Computed values

Compound; Space group; Theory; Gap slope with pressure [meV/GPa]; Theoretical gap slope with log volume [eV]; Theoretical least direct gap slope with log volume [eV]; Hydrostatic bulk modulus [GPa]
As2Li2Si; Ibam, No. 72; r2SCAN meta-GGA; -56.2; 1.78; 0.92; 31.6